{"compound": "rhombohedral Mn₂CrSbO₆", "space_group": "R3, No. 146", "method": "DFT (r2SCAN)", "shear modulus μ [GPa]": 55, "elastic modulus [GPa]": 149}
{"compound": "hexagonal Ru₂B₃", "space_group": "P6₃/mmc, No. 194", "method": "DFT (r2SCAN)", "shear modulus μ [GPa]": 190, "elastic modulus [GPa]": 475}
{"compound": "orthorhombic Sr₂ZnBiP", "space_group": "Cmc2₁, No. 36", "method": "r²SCAN+rVV10", "shear modulus μ [GPa]": 25.2, "elastic modulus [GPa]": 63.0, "lateral contraction ratio ν": 0.25, "density [g/cm³]": 5.56, "bulk modulus B [GPa]": 41.4, "elastic anisotropy index Aᵁ": 0.57}
{"compound": "Ti4VGa3", "space_group": "I4/mmm", "method": "DFT (r2SCAN)", "shear modulus μ [GPa]": 56.9, "elastic modulus [GPa]": 150, "lateral contraction ratio ν": 0.32, "density [g/cm³]": 6.12, "bulk modulus B [GPa]": 137, "elastic anisotropy index Aᵁ": 2.9}
{"compound": "α-hafnium nitride bromide", "method": "r²SCAN+rVV10", "shear modulus μ [GPa]": 32.9, "elastic modulus [GPa]": 79.5, "lateral contraction ratio ν": 0.21, "density [g/cm³]": 7.18, "bulk modulus B [GPa]": 29.3, "elastic anisotropy index Aᵁ": 6.0}
{"compound": "hexagonal Ta₄AuC₂", "space_group": "P6₃/mmc, No. 194", "method": "DFT-PBEsol", "shear modulus μ [GPa]": 110, "elastic modulus [GPa]": 289}
{"compound": "rhombohedral La₃YPt₈", "space_group": "R3m, No. 160", "method": "DFT (r2SCAN)", "shear modulus μ [GPa]": 68.7, "elastic modulus [GPa]": 181, "lateral contraction ratio ν": 0.31, "density [g/cm³]": 14.6, "bulk modulus B [GPa]": 162, "elastic anisotropy index Aᵁ": 0.21}
{"compound": "orthorhombic Lu₂Ni₃B₆", "space_group": "Cmmm, No. 65", "method": "DFT (r2SCAN)", "shear modulus μ [GPa]": 151, "elastic modulus [GPa]": 364, "lateral contraction ratio ν": 0.20, "density [g/cm³]": 8.87, "bulk modulus B [GPa]": 204, "elastic anisotropy index Aᵁ": 0.05}
{"compound": "tetragonal Ca₂ZnSbN", "space_group": "P4/mmm, No. 123", "method": "DFT (r2SCAN)", "shear modulus μ [GPa]": 49.7, "elastic modulus [GPa]": 121, "lateral contraction ratio ν": 0.21, "density [g/cm³]": 4.66, "bulk modulus B [GPa]": 69.3, "elastic anisotropy index Aᵁ": 0.33}
{"compound": "monoclinic SnO(SO₄)", "space_group": "C2/c, No. 15", "method": "DFT (r2SCAN)", "shear modulus μ [GPa]": 32.3, "elastic modulus [GPa]": 83.4, "lateral contraction ratio ν": 0.29, "density [g/cm³]": 4.15, "bulk modulus B [GPa]": 64.5, "elastic anisotropy index Aᵁ": 2.4}
{"compound": "orthorhombic Gd₂Cu₂Tl", "space_group": "Cmmm, No. 65", "method": "DFT (r2SCAN)", "shear modulus μ [GPa]": 28, "elastic modulus [GPa]": 73}
{"compound": "Ag2SbTe2Se", "space_group": "Cmc21", "method": "r²SCAN+rVV10", "shear modulus μ [GPa]": 4.4, "elastic modulus [GPa]": 12.3, "lateral contraction ratio ν": 0.40, "density [g/cm³]": 6.35, "bulk modulus B [GPa]": 19.7, "elastic anisotropy index Aᵁ": 6.8}